Task: estimate the r2SCAN result for LaNi2Al [P63/mmc].
Answer: elastic modulus c11 163 GPa, elastic modulus c12 66.0 GPa, elastic modulus c13 53.8 GPa, elastic modulus c33 121 GPa and elastic modulus c44 22.7 GPa

Task: estimate the r2SCAN result for Ca2PtGe3 [P6/mmm, #191].
Answer: elastic modulus c11 190 GPa, elastic modulus c12 69.3 GPa, elastic modulus c13 21.9 GPa, elastic modulus c33 90.2 GPa and elastic modulus c44 31.2 GPa

Q: What does r2SCAN give for Pd6PtGe2 [R-3m, #166] (remark: elastically unstable)?
A: The elastic modulus c11 is 183 GPa, the elastic modulus c12 is 215 GPa, the elastic modulus c13 is 131 GPa, the elastic modulus c33 is 269 GPa, the elastic modulus c44 is 12.6 GPa and the elastic modulus c14 is 31.9 GPa.

Task: estimate the r2SCAN+rVV10 result for CaSb2S4 [C2, #5].
Answer: elastic modulus c44 1.5 GPa, elastic modulus c55 25.5 GPa, elastic modulus c66 5.3 GPa, elastic modulus c15 1.8 GPa, elastic modulus c25 0.5 GPa and elastic modulus c35 2.3 GPa

Task: estimate the r2SCAN+rVV10 result for C5H4MgN2O5 [P21, #4].
Answer: elastic modulus c44 18.7 GPa, elastic modulus c55 21.3 GPa, elastic modulus c66 20.4 GPa, elastic modulus c15 -8.1 GPa, elastic modulus c25 -5.1 GPa and elastic modulus c35 -4.1 GPa

Task: estimate the r2SCAN+rVV10 result for Ba2GaGeN [P21/m].
Answer: elastic modulus c46 -0.6 GPa

Q: What does r2SCAN give for Cs2RbLaF6 [P21/c, #14]?
A: The elastic modulus c46 is -1.5 GPa.

Task: estimate the r2SCAN+rVV10 result for Ba3CaTe4 [P2/c].
Answer: elastic modulus c46 10.7 GPa

Q: What does r2SCAN+U give for Na2Ni(SeO4)2·2H2O [P-1, #2]?
A: The elastic modulus c44 is 25.7 GPa, the elastic modulus c55 is 26.0 GPa, the elastic modulus c66 is 23.1 GPa, the elastic modulus c14 is 5.3 GPa, the elastic modulus c15 is -0.8 GPa and the elastic modulus c16 is -13.7 GPa.

Q: What does r2SCAN+rVV10 give for BaLa3Te4 [Cmmm, #65]?
A: The elastic modulus c11 is 86.3 GPa, the elastic modulus c12 is 11.3 GPa, the elastic modulus c13 is 60.6 GPa, the elastic modulus c22 is 136 GPa, the elastic modulus c23 is 10.6 GPa and the elastic modulus c33 is 85.2 GPa.

Q: What does r2SCAN give for Sc4MgCu [P4/mmm, #123]?
A: The elastic modulus c11 is 115 GPa, the elastic modulus c12 is 25.8 GPa, the elastic modulus c13 is 46.3 GPa, the elastic modulus c33 is 75.7 GPa, the elastic modulus c44 is 50.3 GPa and the elastic modulus c66 is 29.1 GPa.

Task: estimate the r2SCAN+rVV10 result for C36H36N2Si2 [P-1, #2].
Answer: elastic modulus c11 18.0 GPa, elastic modulus c12 12.6 GPa, elastic modulus c13 9.1 GPa, elastic modulus c22 20.6 GPa, elastic modulus c23 12.8 GPa and elastic modulus c33 14.1 GPa

Q: What does r2SCAN give for GeSi2S6 [C2/c, #15]?
A: The elastic modulus c44 is 19.7 GPa, the elastic modulus c55 is 24.2 GPa, the elastic modulus c66 is 40.4 GPa, the elastic modulus c15 is 10.4 GPa, the elastic modulus c25 is 7.5 GPa and the elastic modulus c35 is -3.2 GPa.

Q: What does r2SCAN+U give for MgSnVF6 [P-31c, #163]?
A: The elastic modulus c11 is 118 GPa, the elastic modulus c12 is 68.7 GPa, the elastic modulus c13 is 60.4 GPa, the elastic modulus c33 is 75.0 GPa, the elastic modulus c44 is 32.3 GPa and the elastic modulus c15 is 8.7 GPa.

Q: What does r2SCAN+rVV10 give for La4IrPtSe2 [P2/m, #10]?
A: The elastic modulus c46 is 9.0 GPa.

Task: estimate the r2SCAN+rVV10 result for AgSbSe2 [C2/c, #15].
Answer: elastic modulus c44 2.8 GPa, elastic modulus c55 18.1 GPa, elastic modulus c66 27.3 GPa, elastic modulus c15 -12.1 GPa, elastic modulus c25 -12.4 GPa and elastic modulus c35 0.0 GPa